First-principles data

formula  space group  functional  energy above hull [meV/atom]  cohesive energy [eV/atom]  density [g/cm³]
C6H5Cl3KNO5Ru  No. 2  r²SCAN+rVV10  276  4.70  2.26